r2SCAN with HSE06's shift gives amorphous hafnium silicon oxynitride (Si/(Hf+Si) = 0.28, N/(N+O) = 0.11) (remark: a learned potential made the glass) a theoretical band gap energy by the Tauc method of 4.521 eV and a refractive index n at λ = 633 nm of 2.007.

r2SCAN+rVV10 predicts that MgGaBi in Pnma has an E_F-referenced center of mass of the occupied Bi 6p partial DOS of -2.93 eV.

r2SCAN gives LaMg5Rh6 in Cmmm a ⟨V_Bader⟩(La) of 18.0 Å³, a ⟨V_Bader⟩(Mg) of 5.4 Å³ and a ⟨V_Bader⟩(Rh) of 24.4 Å³.

PBEsol predicts that ScMoFeRu3Ga2(001) surface in Cmme has a surface energy σ of 2.18 J/m2.

r2SCAN gives Ti13Sn8N7 in R3m a net spin moment of 0.00 Bohr magnetons per atom.

HSE06 + SOC predicts that positive charge carriers (holes) in MgGe2O5 in P-1 has a S (300 K, doping 1e+18 cm⁻³) of 695 μV K⁻¹, a S (300 K, doping 1e+19 cm⁻³) of 497 μV K⁻¹, a S (300 K, doping 1e+20 cm⁻³) of 301 μV K⁻¹ and a S (300 K, doping 1e+21 cm⁻³) of 121 μV K⁻¹.

r2SCAN gives VFe4Al3 in P4/mmm a maximum spin moment within an atomic sphere of 2.10 μB.

r2SCAN gives Zn2ScSbO6 in R3 (at 600 K) a κ_L ∥ a (within one 100 nm grain) of 2.1 W/m·K, a κ_L along b in a single 100 nm grain of 2.1 W/m·K and a grain-interior phonon thermal conductivity parallel to c at 100 nm grain size of 2.1 W/m·K.